Sc6Sb2As3Te in C2/m | DFT-r2SCAN | DOS at the Fermi level: 0.23 per eV per atom